Simulation summary

Q: What does r2SCAN give for Y4TiIr5 (P4/mmm)?
A: The formation energy per atom is -0.84 eV atom⁻¹.

Q: What does PET-OMat-S (machine-learned potential) give for Fe2 Mg4 Ni1 Rh1 Sb4 (I222)?
A: The formation energy per atom is -0.27 eV atom⁻¹.

Q: What does BEEF-vdW give for Al3 As3 Ga1 P1 (Cm) (remark: doubtful: it includes the strain energy of another functional's geometry)?
A: The formation energy per atom is -0.47 eV atom⁻¹.

Task: estimate the MACE-MPA-0 (machine-learned potential) result for Co2 Ge1 La2 (R-3m).
Answer: formation energy per atom -0.34 eV atom⁻¹